DFT results

Q: What does SOGGA give for beryllium mercury selenide (BeHg4Se5) in I-4?
A: The conventional cell volume is 512.3 Å³, the number of formula units Z is 2 and the volume per atom is 25.62 Å³.

Q: What does vdW-DF-C09 give for RuNiBi2 intermetallic in P-3m1?
A: The unit cell volume (4 atoms) is 80.78 Å³.

Q: What does r2SCAN give for scandium selenide (Sc3Se4) in C2/m?
A: The cell volume is 321.0 Å³, the number of formula units Z is 2 and the volume per atom is 22.93 Å³.

Task: estimate the HSE06 result for indium tantalum oxide (InTa3O9) in C2.
Answer: volume of the unit cell (Z = 4) 628.7 Å³